Calculated properties

At the SevenNet-l3i5 (machine-learned potential) level, cubic Ti3Fe5 in Im-3m, #229 shows a volume of the conventional unit cell (16 atoms) of 201.4 Å³.

At the r2SCAN+D3(BJ) level, TiPtSe2Te2 in P3m1 shows a volume of the conventional unit cell of 147.5 Å³ and a number of atoms in the cell of 6.